r2SCAN with spin–orbit coupling predicts that monoclinic Bi₂Ge₃S₆ (space group C2/m) (remark: The undoped crystal's own electrons and holes change the coefficient by 10 μV/K or more up to 10¹⁸ per cm³ at 300 K, up to 10¹⁹ at 600 K and up to 10²⁰ at 900 K, and the second set's often at heavier doping and lower temperature too. Those values, of which some even have their sign reversed, hang on the gap, and on giving electrons and holes the same relaxation time. r2SCAN usually makes a gap too narrow. HSE06 gives these bands a gap of 0.38 eV) has an intrinsic Seebeck coefficient at 300 K of -42 μV K⁻¹, an intrinsic Seebeck coefficient at 600 K of -58 μV K⁻¹ and an intrinsic Seebeck coefficient at 900 K of -56 μV K⁻¹.

r2SCAN with spin–orbit coupling predicts that SbAs3Se6 (space group P21/m) (remark: The undoped crystal's own electrons and holes change the coefficient by 10 μV/K or more up to 10¹⁸ per cm³ at 600 K and up to 10¹⁹ at 900 K, and the second set's often at heavier doping and lower temperature too. Those values, of which some even have their sign reversed, hang on the gap, and on giving electrons and holes the same relaxation time. r2SCAN usually makes a gap too narrow. HSE06 gives these bands a gap of 0.91 eV) has an intrinsic Seebeck coefficient at 300 K of -479 μV K⁻¹, an intrinsic Seebeck coefficient at 600 K of -281 μV K⁻¹ and an intrinsic Seebeck coefficient at 900 K of -206 μV K⁻¹.

r2SCAN with spin–orbit coupling predicts that VAs2 (space group C2/m) (remark: The undoped crystal's own electrons and holes change the coefficient by 10 μV/K or more up to 10²¹ per cm³ at 300 K, up to 10²¹ at 600 K and up to 10²¹ at 900 K, and the second set's often at heavier doping and lower temperature too. Those values, of which some even have their sign reversed, hang on the overlap, and on giving electrons and holes the same relaxation time. r2SCAN can close a real gap. HSE06 gives these bands no gap) has a S (undoped, highest-σ direction, 300 K) of -48 μV K⁻¹, a S (undoped, highest-σ direction, 600 K) of -68 μV K⁻¹, a S (undoped, highest-σ direction, 900 K) of -60 μV K⁻¹, a Seebeck coefficient α without doping (second most conductive axis, T = 300 K) of -9 μV K⁻¹, a Seebeck coefficient α without doping (second most conductive axis, T = 600 K) of -5 μV K⁻¹ and a Seebeck coefficient α without doping (second most conductive axis, T = 900 K) of 8 μV K⁻¹.

r2SCAN with spin–orbit coupling predicts that BaAg2SnSe2S2 (space group C2) (remark: The undoped crystal's own electrons and holes change the coefficient by 10 μV/K or more up to 10¹⁸ per cm³ at 900 K, and the second set's often at heavier doping and lower temperature too. Those values hang on the gap, and on giving electrons and holes the same relaxation time. r2SCAN usually makes a gap too narrow. HSE06 gives these bands a gap of 1.14 eV) has an intrinsic Seebeck coefficient along the least conductive principal axis at 300 K of -290 μV K⁻¹, an intrinsic Seebeck coefficient along the least conductive principal axis at 600 K of -149 μV K⁻¹ and an intrinsic Seebeck coefficient along the least conductive principal axis at 900 K of -88 μV K⁻¹.

r2SCAN with spin–orbit coupling predicts that monoclinic BiIrP (space group P2₁/c) (remark: The undoped crystal's own electrons and holes change the coefficient by 10 μV/K or more up to 10¹⁸ per cm³ at 300 K, up to 10¹⁹ at 600 K and up to 10²⁰ at 900 K, and the second set's often at heavier doping and lower temperature too. Those values, of which some even have their sign reversed, hang on the gap, and on giving electrons and holes the same relaxation time. r2SCAN usually makes a gap too narrow. HSE06 gives these bands a gap of 0.44 eV) has an intrinsic Seebeck coefficient at 300 K of 56 μV K⁻¹, an intrinsic Seebeck coefficient at 600 K of 22 μV K⁻¹ and an intrinsic Seebeck coefficient at 900 K of -5 μV K⁻¹.

r2SCAN with spin–orbit coupling gives orthorhombic GeTe (space group Pnma) (remark: The undoped crystal's own electrons and holes change the coefficient by 10 μV/K or more up to 10¹⁹ per cm³ at 600 K and up to 10²⁰ at 900 K, and the second set's often at heavier doping and lower temperature too. Those values, of which some even have their sign reversed, hang on the gap, and on giving electrons and holes the same relaxation time. r2SCAN usually makes a gap too narrow. HSE06 gives these bands a gap of 0.48 eV) an intrinsic Seebeck coefficient at 300 K of -67 μV K⁻¹, an intrinsic Seebeck coefficient at 600 K of -51 μV K⁻¹ and an intrinsic Seebeck coefficient at 900 K of -54 μV K⁻¹.

r2SCAN with spin–orbit coupling gives FeOCl-type BrNTi (remark: The undoped crystal's own electrons and holes change the coefficient by 10 μV/K or more up to 10¹⁸ per cm³ at 900 K, and the second set's often at heavier doping and lower temperature too. Those values hang on the gap, and on giving electrons and holes the same relaxation time. r2SCAN usually makes a gap too narrow. HSE06 gives these bands a gap of 1.61 eV) an undoped thermopower at 600 K with ∇T along a of 29 μV K⁻¹, an undoped thermopower at 900 K with ∇T along a of 33 μV K⁻¹, an intrinsic S_bb(600 K) of 48 μV K⁻¹, an intrinsic S_bb(900 K) of 38 μV K⁻¹, a thermopower S (undoped, c direction, 600 K) of 1154 μV K⁻¹ and a thermopower S (undoped, c direction, 900 K) of 856 μV K⁻¹.

r2SCAN with spin–orbit coupling gives orthorhombic GeSe₂ (space group Fdd2) (remark: The holes are so heavy that they may hop rather than move in bands, which the calculation assumes) an undoped thermopower at 900 K with ∇T along a of -860 μV K⁻¹, an intrinsic S_bb(900 K) of -860 μV K⁻¹ and a thermopower S (undoped, c direction, 900 K) of -838 μV K⁻¹.

r2SCAN with spin–orbit coupling predicts that tetragonal BaGe₂P₂ (space group P4₂mc) (remark: The undoped crystal's own electrons and holes change the coefficient by 10 μV/K or more up to 10¹⁸ per cm³ at 900 K, and the second set's often at heavier doping and lower temperature too. Those values hang on the gap, and on giving electrons and holes the same relaxation time. r2SCAN usually makes a gap too narrow. HSE06 gives these bands a gap of 1.25 eV) has an undoped thermopower at 600 K with ∇T along a of -163 μV K⁻¹, an undoped thermopower at 900 K with ∇T along a of -161 μV K⁻¹, a thermopower S (undoped, c direction, 600 K) of 178 μV K⁻¹ and a thermopower S (undoped, c direction, 900 K) of 121 μV K⁻¹.

HSE06 with spin–orbit coupling gives proustite Ag₃AsS₃ an intrinsic Seebeck coefficient at 900 K of -2 μV K⁻¹.

r2SCAN with spin–orbit coupling predicts that PaOBr3 (space group C2/m) has an intrinsic Seebeck coefficient at 900 K of 804 μV K⁻¹.

r2SCAN with spin–orbit coupling predicts that iridarsenite (As₂Ir) (space group P2₁/c) (remark: The undoped crystal's own electrons and holes change the coefficient by 10 μV/K or more up to 10¹⁸ per cm³ at 900 K, and the second set's often at heavier doping and lower temperature too. Those values hang on the gap, and on giving electrons and holes the same relaxation time. r2SCAN usually makes a gap too narrow. HSE06 gives these bands a gap of 1.28 eV) has an intrinsic Seebeck coefficient at 600 K of 381 μV K⁻¹ and an intrinsic Seebeck coefficient at 900 K of 253 μV K⁻¹.

HSE06 with spin–orbit coupling predicts that orthorhombic PdSSn (space group Pca2₁) has an undoped thermopower at 300 K with ∇T along a of -463 μV K⁻¹, an undoped thermopower at 600 K with ∇T along a of -287 μV K⁻¹, an undoped thermopower at 900 K with ∇T along a of -217 μV K⁻¹, an intrinsic S_bb(600 K) of 88 μV K⁻¹ and an intrinsic S_bb(900 K) of 71 μV K⁻¹.

HSE06 with spin–orbit coupling predicts that cubic H₃LiNi (space group Pm3̄m) has an intrinsic Seebeck coefficient at 300 K of -4 μV K⁻¹, an intrinsic Seebeck coefficient at 600 K of -3 μV K⁻¹ and an intrinsic Seebeck coefficient at 900 K of -4 μV K⁻¹.

r2SCAN with spin–orbit coupling predicts that orthorhombic Ag₂GeS₂Te (space group Imm2) (remark: The undoped crystal's own electrons and holes change the coefficient by 10 μV/K or more up to 10¹⁸ per cm³ at 600 K and up to 10¹⁹ at 900 K, and the second set's often at heavier doping and lower temperature too. Those values, of which some even have their sign reversed, hang on the gap, and on giving electrons and holes the same relaxation time. r2SCAN usually makes a gap too narrow. HSE06 gives these bands a gap of 0.97 eV) has an intrinsic Seebeck coefficient at 300 K of -296 μV K⁻¹, an intrinsic Seebeck coefficient at 600 K of -211 μV K⁻¹ and an intrinsic Seebeck coefficient at 900 K of -187 μV K⁻¹.

HSE06 with spin–orbit coupling predicts that trigonal InSiTe₃ (space group P3̄1m) has an intrinsic Seebeck coefficient at 600 K of -75 μV K⁻¹ and an intrinsic Seebeck coefficient at 900 K of -139 μV K⁻¹.

r2SCAN with spin–orbit coupling gives rhombohedral N₂ScY (space group R3̄m) (remark: The undoped crystal's own electrons and holes change the coefficient by 10 μV/K or more up to 10¹⁹ per cm³ at 600 K and up to 10¹⁹ at 900 K, and the second set's often at heavier doping and lower temperature too. Those values, of which some even have their sign reversed, hang on the gap, and on giving electrons and holes the same relaxation time. r2SCAN usually makes a gap too narrow. HSE06 gives these bands a gap of 0.94 eV) an intrinsic Seebeck coefficient at 300 K of -322 μV K⁻¹, an intrinsic Seebeck coefficient at 600 K of -173 μV K⁻¹ and an intrinsic Seebeck coefficient at 900 K of -121 μV K⁻¹.

HSE06 with spin–orbit coupling predicts that monoclinic Ba₂Bi₄Ca₃ (space group P2₁/c) has a S (undoped, highest-σ direction, 300 K) of 335 μV K⁻¹, a S (undoped, highest-σ direction, 600 K) of 310 μV K⁻¹, a S (undoped, highest-σ direction, 900 K) of 245 μV K⁻¹, a Seebeck coefficient α without doping (second most conductive axis, T = 300 K) of 46 μV K⁻¹, a Seebeck coefficient α without doping (second most conductive axis, T = 600 K) of 149 μV K⁻¹ and a Seebeck coefficient α without doping (second most conductive axis, T = 900 K) of 138 μV K⁻¹.

r2SCAN with spin–orbit coupling predicts that MnAlSi (space group I4mm) (remark: The undoped crystal's own electrons and holes change the coefficient by 10 μV/K or more up to 10¹⁸ per cm³ at 600 K and up to 10¹⁹ at 900 K, and the second set's often at heavier doping and lower temperature too. Those values, of which some even have their sign reversed, hang on the gap, and on giving electrons and holes the same relaxation time. HSE06 gives these bands a gap of 2.00 eV) has an intrinsic Seebeck coefficient at 600 K of -80 μV K⁻¹ and an intrinsic Seebeck coefficient at 900 K of -108 μV K⁻¹.

r2SCAN with spin–orbit coupling predicts that tetragonal Al₂GeSe (space group I4̄2d) has an undoped thermopower at 900 K with ∇T along a of -306 μV K⁻¹ and a thermopower S (undoped, c direction, 900 K) of -284 μV K⁻¹.

HSE06 with spin–orbit coupling predicts that In7GeIrO8 (space group F-43m) has an intrinsic Seebeck coefficient at 900 K of -639 μV K⁻¹.

r2SCAN with spin–orbit coupling predicts that triclinic C₂₀H₁₂FeN₈Pt (space group P1̄) has a S (undoped, highest-σ direction, 900 K) of 831 μV K⁻¹, a Seebeck coefficient α without doping (second most conductive axis, T = 900 K) of 892 μV K⁻¹ and an intrinsic Seebeck coefficient along the least conductive principal axis at 900 K of 94 μV K⁻¹.

r2SCAN with spin–orbit coupling predicts that hexagonal Ba₂OSb₂Zn₂ (space group P6₃/mmc) (remark: The undoped crystal's own electrons and holes change the coefficient by 10 μV/K or more up to 10¹⁹ per cm³ at 900 K, and the second set's often at heavier doping and lower temperature too. Those values hang on the gap, and on giving electrons and holes the same relaxation time. r2SCAN usually makes a gap too narrow. HSE06 gives these bands a gap of 0.85 eV) has an undoped thermopower at 600 K with ∇T along a of -58 μV K⁻¹ and an undoped thermopower at 900 K with ∇T along a of -111 μV K⁻¹.

r2SCAN with spin–orbit coupling gives trigonal ordered Ba₀.₅Sr₀.₅AgP (space group P3̄m1) (remark: The undoped crystal's own electrons and holes change the coefficient by 10 μV/K or more up to 10¹⁹ per cm³ at 600 K and up to 10¹⁹ at 900 K, and the second set's often at heavier doping and lower temperature too. Those values hang on the gap, and on giving electrons and holes the same relaxation time. r2SCAN usually makes a gap too narrow. HSE06 gives these bands a gap of 0.72 eV) an undoped thermopower at 300 K with ∇T along a of 331 μV K⁻¹, an undoped thermopower at 600 K with ∇T along a of 180 μV K⁻¹, an undoped thermopower at 900 K with ∇T along a of 128 μV K⁻¹, a thermopower S (undoped, c direction, 300 K) of 596 μV K⁻¹, a thermopower S (undoped, c direction, 600 K) of 313 μV K⁻¹ and a thermopower S (undoped, c direction, 900 K) of 196 μV K⁻¹.